Calculated properties

Q: What does r²SCAN give for Ba3ZnTa2O9 (P-3m1)?
A: The static dielectric constant is 35.6.
In experiments on it, the static permittivity is 31 (perovskite, ceramic, at 11 GHz).

Q: What does r²SCAN give for orthorhombic Ni3CoSe2S2 (Cmm2)?
A: The net magnetization is 0.19 μB/atom.